Calculated properties

Task: estimate the PBEsol+DMFT result for Ba substituting for Y in YVOSe2 in C2/m (1 in 6).
Answer: max. long-lived d moment (PM state) 2.101 Bohr magnetons and largest equal-time local magnetic moment of any d shell 2.471 Bohr magnetons